Simulation summary

Calculations on Ta2Ru3In (P4/mmm) with PET-MAD-S 1.6 (machine-learned potential) yield a lowest optical phonon frequency at Γ (imaginary shown as negative) of 71.47 cm^-1.

Calculations on InGa2Sb3 (C222) with r²SCAN yield a lowest optical phonon frequency at Γ (imaginary shown as negative) of 46.45 cm^-1, a lattice thermal conductivity at 300 K, averaged over x, y and z of 13.48 W/(m·K) and a mean κ_lat of the monoisotopic crystal at T = 300 K of 13.60 W/(m·K).

With MACE-MPA-0 (machine-learned potential), we obtain for In2Al5As4Bi3 (R3m) (+1.6% axial strain in the [1-100] direction) a lowest optical phonon frequency at Γ (imaginary shown as negative) of 18.22 cm^-1.

Calculations on Nb (Fddd) (+1.5% biaxial strain in the (010) plane) with GFN1-xTB (tight binding) yield a lowest optical phonon frequency at Γ (imaginary shown as negative) of 43.15 cm^-1.

With GGA-PBEsol, we obtain for AlInSbBi (Pmm2) ((010)-plane biaxial strain: -2.4%) a lowest optical phonon frequency at Γ (imaginary shown as negative) of 26.25 cm^-1.

Calculations on MnNi2Zn4 (R-3m) with MACE-MPA-0 (machine-learned potential) yield a lowest optical phonon frequency at Γ (imaginary shown as negative) of 75.68 cm^-1.

Calculations on Zn2Ge2P3Bi (C2) with GGA-PBEsol yield a lowest optical phonon frequency at Γ (imaginary shown as negative) of 61.10 cm^-1.

Calculations on Mg6Au2Pd (P-3m1) with GGA-PBEsol yield a lowest optical phonon frequency at Γ (imaginary shown as negative) of 35.23 cm^-1.

Calculations on TiW2C2 (Immm) (keeping the TiNb2C2 lattice) with HSE yield a lowest optical phonon frequency at Γ (imaginary shown as negative) of 142.5 cm^-1.

Calculations on Sc6Sb2PS3 (C2/m) (keeping the Sc6As2PS3 lattice) with PET-OMAD-S (machine-learned potential) yield a lowest optical phonon frequency at Γ (imaginary shown as negative) of 79.05 cm^-1.

Calculations on CaZrPbO5 (P-1) with GGA-PBEsol yield a lowest optical phonon frequency at Γ (imaginary shown as negative) of 62.42 cm^-1, an average high-frequency dielectric constant of 5.366 and a polarization-averaged long-wavelength refractive index of 2.317.

Calculations on 4H-zinc monosulfide ((0001)-plane biaxial strain: +3.6%) with GGA-PBEsol yield a lowest optical phonon frequency at Γ (imaginary shown as negative) of 52.21 cm^-1, a lattice thermal conductivity at 300 K, averaged over x, y and z of 19.34 W/(m·K), a phonon thermal conductivity perpendicular to the c-axis at 300 K of 19.88 W/(m·K), a κL,c(300 K) of 18.26 W/(m·K) and a mean κ_lat of the monoisotopic crystal at T = 300 K of 20.32 W/(m·K). In the lab, unstrained ZnS (F-43m) shows a thermal conductivity of 27 W/(m K) (m-ZnS grade). In the lab, unstrained ZnS (wurtzite, P63mc) shows a thermal conductivity of 27 W/(m K) (in the basal plane).

Calculations on In7PAs6 (R3m) (under an applied pressure of 8 GPa) with r²SCAN yield a lowest optical phonon frequency at Γ (imaginary shown as negative) of 23.98 cm^-1.

With rev-vdW-DF2, we obtain for CdI2-type MgI2 (P-3m1) a lowest optical phonon frequency at Γ (imaginary shown as negative) of 65.36 cm^-1.

Calculations on TiCu4Al3 (I4/mmm) with HSE (remark: doubtful: it relaxed to a cell whose proportions differ from the given one's by over 8%) yield a lowest optical phonon frequency at Γ (imaginary shown as negative) of 97.80 cm^-1.

Calculations on GeSiC (P3m1) with GGA-PBEsol yield a lowest optical phonon frequency at Γ (imaginary shown as negative) of 81.91 cm^-1.

With HSE, we obtain for ZrAgIn (P63/mmc) a lowest optical phonon frequency at Γ (imaginary shown as negative) of 61.13 cm^-1.

With HSE, we obtain for Zn5S3Te2 (C2) (-1.5% axial strain in the [010] direction) a lowest optical phonon frequency at Γ (imaginary shown as negative) of 75.14 cm^-1.

With WC, we obtain for Rb2AuCl (Cmcm) a lowest optical phonon frequency at Γ (imaginary shown as negative) of 23.24 cm^-1.

Calculations on BaCdPt2In (F222) with HSEsol yield a lowest optical phonon frequency at Γ (imaginary shown as negative) of 74.30 cm^-1.

With MACE-MPA-0 (machine-learned potential), we obtain for SnGeSeTe (P4mm) a lowest optical phonon frequency at Γ (imaginary shown as negative) of -25.92 cm^-1.

With HSE, we obtain for CsCl-type MnPd ((110)-plane biaxial strain: +2%) (remark: not the ground state) a lowest optical phonon frequency at Γ (imaginary shown as negative) of 170.6 cm^-1.

Calculations on Nb8Ni3Ru (C2/m) (-3% biaxial strain in the (001) plane) with r²SCAN yield a lowest optical phonon frequency at Γ (imaginary shown as negative) of 81.59 cm^-1.

Calculations on MoWSi4 (Cmmm) with HSE yield a lowest optical phonon frequency at Γ (imaginary shown as negative) of 192.5 cm^-1.